Computed values

Calculations on ZrNiAl [#189] with r2SCAN yield a density of 6.18 g/cm³, an energy above competing phases of -63 meV/atom, a cohesive energy of 5.32 eV/atom and a states at Fermi level of 0.34 per eV per atom.

Calculations on AcZrN<sub>2</sub> [#129] with r2SCAN yield a density of 8.23 g/cm³, an energy above competing phases of 80 meV/atom, a cohesive energy of 6.23 eV/atom and a states at Fermi level of 0.27 per eV per atom.